DFT results

ZnPtTi4 (space group P4/mmm, tetragonal) by PBEsol -> volume of the conventional unit cell 93.61 Å³, number of atoms in the cell 6
MgRh3Ca2 (space group R-3m, rhombohedral) by rVV10 -> cell volume V (hexagonal axes) 345.4 Å³, number of atoms in the cell 18
SrLi4As2 (space group R-3m, rhombohedral) by r²SCAN -> cell volume (hexagonal axes, Z = 3) 403.2 Å³
Sc3LuO6 (space group R-3, rhombohedral) by PET-OMat-S (machine-learned potential) -> unit-cell volume (hexagonal axes, 30 atoms) 393.1 Å³
Sc3GeSi4 (space group P-6, hexagonal) by PBEsol -> conventional cell volume 132.6 Å³, number of atoms in the cell 8, volume per atom 16.58 Å³
MoNbB2 (space group Pmc2_1, orthorhombic) by HISS -> unit cell volume 84.80 Å³, number of atoms in the cell 8, volume per atom 10.60 Å³
Pb5SnC4Ge2 (space group P3m1, trigonal) by PBE -> cell volume 274.1 Å³, number of formula units Z 1
Co3Cu (space group P-6m2) by PET-OMat-S (machine-learned potential) -> conventional cell volume (Z = 1) 44.29 Å³
PbTlI2Br (space group Pmmm, orthorhombic) by MACE-MPA-0 (machine-learned potential) -> cell volume V 223.9 Å³, number of formula units Z 1
ZrTa2Ti3Sn3 (space group Amm2) by optB88-vdW -> unit cell volume 354.0 Å³, number of formula units Z 2, volume per atom 19.66 Å³
ordered Hg0.5Zn0.5SnSb2 (space group Fmm2, orthorhombic) by r²SCAN -> cell volume 1062 Å³, number of atoms in the cell 32, volume per atom 33.18 Å³
Ga2RuO7 (space group P-1) by r²SCAN+rVV10 -> volume of the unit cell (80 atoms) 988.0 Å³
KZn2Sb2 (space group I4/mmm) by r²SCAN -> unit-cell volume (10 atoms) 277.3 Å³
Rb2Ba2Mg7Ga4F24 (space group P-3m1) by r²SCAN -> unit-cell volume 516.4 Å³, number of formula units Z 1
Fe2TmSi2 (space group I4/mmm, tetragonal) by PBE -> conventional cell volume 149.2 Å³, number of formula units Z 2
IrPbRbH6 (space group P3m1, trigonal) by optB88-vdW -> cell volume 128.6 Å³, number of atoms in the cell 9
Ga2Se5 (space group C2/m, monoclinic) by vdW-DF3-opt2 -> conventional cell volume 344.7 Å³, number of formula units Z 2
GaMo4S8 (space group F-43m) by PBEsol -> conventional cell volume (Z = 4) 902.7 Å³
ZrTiPd (space group P4/mmm) by PET-OMAD-S (machine-learned potential) -> unit cell volume 104.9 Å³, number of formula units Z 2
Al2InP3 (space group P3m1, trigonal) by PET-MAD-S 1.6 (machine-learned potential) -> unit-cell volume (Z = 1) 133.1 Å³
SnGeTe2S2 (space group C2, monoclinic) by MS1 -> unit cell volume 405.8 Å³, number of formula units Z 2
Ag2PdBr4 (space group Cmce) by r²SCAN+rVV10 -> unit cell volume 723.8 Å³, number of atoms in the cell 28
Ag2Pd (space group P-3m1, trigonal) by r²SCAN -> unit-cell volume 49.05 Å³, number of atoms in the cell 3
Sr3Cr2O6 (space group I4/mmm) by HSE06 -> unit-cell volume 299.6 Å³, number of formula units Z 2, volume per atom 13.62 Å³